Simulation summary

formula	space group	system	theory	result
cubic Ba2ScTiO6	No. 225	-	PBEsol	lowest optical phonon at the zone centre (negative if imaginary) 116.2 cm⁻¹; mean linear thermal expansion coefficient at 300 K 9.606 10⁻⁶/K; mean Grüneisen parameter at 300 K 1.637; heat capacity at constant pressure at 300 K 217.9 J/(mol K); entropy at 298.15 K 241.6 J/(mol K)
tetragonal Sc2Mo3GeB2	No. 121	element: Ge	a learned potential, harmonic, at constant volume, on a structure that the potential relaxed and DFT didn't	harmonic heat capacity at 298 K by a learned potential 164.8 J/(mol K)
orthorhombic Mg2CdSeS2	No. 36	-	self-consistent phonons (a learned potential corrected by r²SCAN+rVV10, on DFT's structure as the potential relaxed it when warm)	vibrational entropy at 300 K by SCPH in a potential corrected to r2SCAN 185.4 J/(mol K); vibrational free energy at 300 K by SCPH in a potential corrected to r2SCAN -11.1 meV per atom; volume at 300 K by SCPH in a potential corrected to r2SCAN 24.53 Å³ per atom; anharmonicity σ at 300 K by SCPH in a potential corrected to r2SCAN+rVV10 0.242
trigonal Ta2VSnSe8	No. 156	-	PBEsol+DMFT	electronic heat capacity coefficient γ 25.40 mJ/(mol K²)